Simulation summary

Q: What does r2SCAN+rVV10 give for Zn4SeS3 (R3m)?
A: The formation energy is -0.9 eV per atom.

Q: What does r2SCAN meta-GGA give for BiNi4La2Sb3 (P-4m2)?
A: The interband ε2 (0.5 eV) is 70, the interband ε2 (0.75 eV) is 37, the interband ε2 (1 eV) is 26, the interband ε2 (1.25 eV) is 18, the interband ε2 (1.5 eV) is 16 and the interband ε2 (2 eV) is 16.

Task: estimate the r2SCAN meta-GGA result for AlGaAg (I4mm).
Answer: mean Bader basin volume (Ag) 19.1 Å³, mean Bader basin volume (Ga) 18.2 Å³ and mean Bader basin volume (Al) 13.2 Å³

Task: estimate the r2SCAN meta-GGA result for Bi4Pt2Rh (C2/m).
Answer: elastic constant (C46) 12.3 GPa

Q: What does r2SCAN meta-GGA give for Rb4Ho4TcGe (P-1) (remark: 4f moments left out)?
A: The magnetic moment is 0.0 μB per atom.

Task: estimate the r2SCAN meta-GGA result for ZnRu4Si3 (P4/mmm).
Answer: states at the Fermi level per eV per atom of its element (Ru 4d) 0.71, states at the Fermi level per eV per atom of its element (Zn 3d) 0.041 and states at the Fermi level per eV per atom of its element (Si 3p) 0.11

Q: What does HSE06 hybrid DFT give for HgCd2Te3 (Cc)?
A: The theoretical band gap is 1.0 eV.

Q: What does r2SCAN+U give for ScNiF6 (R-3)?
A: The largest spin moment within a sphere is 2.26 μB.